DFT results

- CaPbAl2O5 (calcium lead aluminum oxide) (#8): MGGAC strong optical absorption onset E_onset at 10 μm⁻¹ 3.257 eV, optical reflectance for 589 nm light 13.84 %, n(589 nm) 2.185, extinction coefficient at 589 nm 0.000, n(193 nm) 2.080, extinction coefficient at 193 nm 0.935
- LaMg5Ga2 (Immm): DFT-r2SCAN calculated bandgap energy 0.00 eV
- As8 Mg1 Si4 Zn3 (#1): PET-MAD-S 1.6 (machine-learned potential) formation enthalpy -0.30 eV/atom
- Mg2PtSi (magnesium platinum silicide) (#194), electron carriers: r2SCAN + SOC (remark: The undoped crystal's own electrons and holes change the coefficient by 10 μV/K or more up to 10²¹ per cm³ at 300 K, up to 10²¹ at 600 K and up to 10²¹ at 900 K, and the second set's often at heavier doping and lower temperature too. Those values, of which some even have their sign reversed, hang on the overlap, and on giving electrons and holes the same relaxation time) Seebeck coefficient (1e+18 cm⁻³ doping, 900 K) 2 μV/K, Seebeck coefficient (1e+19 cm⁻³ doping, 900 K) 2 μV/K